DFT results

K₂PbZn₂S₄ in #12 was studied in DFT-r2SCAN, where its mean atomic volume equals 25 Å3/atom.

SrCa₃N₄H₂ in #1 was studied in BEEF-vdW, where its mean atomic volume equals 16 Å3/atom.

Within DFT-r2SCAN, Co₄ZnGa₅ in #123 (remark: metallic, and in good metals electrons carry most of the heat) is found to have a B/G ratio of 2.41, a longitudinal wave velocity of 5.14 km s⁻¹, a transverse elastic wave velocity vt of 2.66 km s⁻¹, a vm of 2.98 km s⁻¹, a Debye temperature θD of 383 K and a minimum lattice thermal conductivity of 1.1 W/(m·K).

Within DFT-r2SCAN, Rb2Ti6O13 in C2/m is found to have a computed band gap of 3.1 eV.

Within r2SCAN+rVV10, BaCaSb in #129 is found to have a single-crystal elastic constant C11 of 57.6 GPa, a single-crystal elastic constant C12 of 20.5 GPa, a single-crystal elastic constant C13 of 14.5 GPa, a single-crystal elastic constant C33 of 61.0 GPa, a single-crystal elastic constant C44 of 14.0 GPa and a single-crystal elastic constant C66 of 32.6 GPa.

Within DFT-r2SCAN, CaMn4S8 in R-3m is found to have a plasma frequency ωp of 1.74 eV, an RMS Fermi velocity of 2.66 ×10⁵ m/s, an interconnect figure of merit ρλ of 45.3 ×10⁻¹⁶ Ω m², a smallest intraband plasma frequency of 0.91 eV, a largest principal value of ωp of 2.03 eV and a product of resistivity and electron mean free path along the most favourable axis of 34.0 ×10⁻¹⁶ Ω m².

Within r2SCAN+rVV10, Tl3PS4 in Pnma is found to have a shear modulus μ of 5.7 GPa, an elastic modulus (E) of 15.9 GPa, a transverse contraction ratio of 0.39, a D_calc of 6.06 g cm⁻³, a K of 23.3 GPa and an AU of 4.4. When it is measured, the density is 6.04 g/cm³ (K3PS4 type, X-ray density, X-ray diffraction).

AgIn₂PSe₂ in #119 was studied in HSE06+SOC, where its intrinsic electrical conductivity in the a direction divided by the relaxation time at 600 K equals 0.0014 ×10¹⁸ per Ω m s, its intrinsic electrical conductivity in the a direction divided by the relaxation time at 900 K equals 0.039 ×10¹⁸ per Ω m s, its σc/τ (undoped, 600 K) equals 0.0012 ×10¹⁸ per Ω m s and its σc/τ (undoped, 900 K) equals 0.033 ×10¹⁸ per Ω m s.

Within r2SCAN+rVV10 with HSE06 band edges, I41/amd YSi2(001) on Pn-3m Ag2O(110) (remark: this method failed a lab check: a barrier's change between two metals on one substrate) is found to have a barrier height ΦBn of 0.201 eV and a barrier height ΦBp of 0.829 eV.

Within r2SCAN+rVV10, Cs2RbInO3 in C2/m is found to have an energy above the convex hull of 2 meV atom⁻¹, an E_coh per atom of 3.53 eV atom⁻¹ and a D_calc of 5.18 g cm⁻³.

Within r2SCAN0, cubic Mg₂Si (geometry: r2SCAN) is found to have a computed band gap of 1.3 eV. Experiment gives it a band gap of 0.77 eV (cubic).

Within DFT-HSE06, Ba₂Ta₂O₇ in #63 is found to have a computed lowest direct bandgap of 4.42 eV and a computed Eg^SOC of 4.35 eV.